InGaAl2P4 (P-42m, tetragonal) by PET-OMAD-S (machine-learned potential) → lowest optical phonon at the zone centre (negative if imaginary) 67.85 cm⁻¹
LiAg3Ru2O6 (C2/m) by r²SCAN → site moments (Ru) 1.18 μB
Cs3Ac2NpS6 (C2/m, monoclinic) by r2SCAN+rVV10 shifted to the HSE06 gap → refractive index at 589 nm (perpendicular to the ab plane) 2.12, refractive index at 589 nm (at 17° from b) 2.36, refractive index at 589 nm (at 17° from a) 2.37
PtNiB2 (Pmn2_1, orthorhombic) by LDA → density of states within about 0.2 eV of the Fermi level 0.367 states/eV per atom
Cu2TiF8 (C2/m, monoclinic) by r2SCAN+rVV10 → net moment 0.00 μB per atom
Cs2SnCl2I2 (I4/mmm, tetragonal) by GGA-PBEsol → hole mass (harmonic mean over directions) 0.229 m_e, shear modulus (Hill average) 6.46 GPa, Young's modulus (Hill average) 17.03 GPa, elastic constant C11 39.45 GPa, elastic constant C12 9.28 GPa
SrPt5Sb2 (Immm, orthorhombic) by r²SCAN → width of hyperbolic range 0.00 eV, mean interband ε2 from 800 to 2500 nm 37
GdMoC2 (Pnma) by r²SCAN → mean Bader charge (Gd) 1.69 e, mean Bader charge (Mo) 1.42 e, mean Bader charge (C) -1.55 e
P-6m2 WC(11-20)/P6_3mc ZnO(11-20) junction by r2SCAN+rVV10 (remark: this method failed a lab check: work of separation) → work of separation 2.47 J/m²
Li6Eu5Sn9 (Cmcm, orthorhombic) by r²SCAN → electrons per atom (filled shells, Eu 5d) 1.6, band centre from the Fermi level (filled shells, Eu 5d) -2.56 eV, electrons per atom (filled shells, Eu 4f) 6.9, band centre from the Fermi level (filled shells, Eu 4f) -0.30 eV, electrons per atom (filled shells, Sn 5s) 1.4, band centre from the Fermi level (filled shells, Sn 5s) -7.36 eV
Mo3Si/CdZnTe2(001) stack by r2SCAN with HSE06 band edges (remark: this method failed a lab check: a barrier's change between two contacts on one III–V crystal; this method failed a lab check: a barrier's change between two nitrides or other such compounds on Si or Ge) → electron barrier 0.93 eV, hole barrier 0.54 eV
PbSeO3 (R3m, rhombohedral) by r2SCAN+rVV10 → computed least direct gap 2.69 eV [experiment: PbSeO3 (P21/m): band gap 3.17 eV]